Ti2NbC2 in C2/c, dilute H solute | r²SCAN | solution energy of H on the C site -0.30 eV | solution energy of H on the C site at saturation 0.60 eV | ΔV per H-for-C substitution -2.7 Å^3